Computed values

orthorhombic B5CN4 (space group Pmma, No. 51), dilute Cu impurity | r²SCAN | solution energy of Cu: 4.56 eV | solution enthalpy ΔH_sol of Cu at the solid solubility limit: 4.56 eV | V(cell with one Cu solute) − V(pristine cell): 7.4 Å^3 | change in heat of solution ΔH_sol on going from the elemental reference to saturation: 0.00 eV